## Ba2NiUO6 in Fm-3m, (110) surface
the study of adsorption in HSE06 (starting from r2SCAN's structures) results
E_ads(H) from HSE06: -0.87 eV

## Ba2Ni5Ga4 in Fmmm
r2SCAN meta-GGA results
product of resistivity and electron mean free path along the least favourable axis: 31.4 ×10⁻¹⁶ Ω m²
degree of spin polarization of the current: 11 %

## Ag5Pd2La4 (100) in P2/m, 14.8 Å thick layer
mBEEF results
WF: 3.49 eV

## C9H6CoN8O2 in C2
HSE06 hybrid DFT results
calculated bandgap energy: 3.31 eV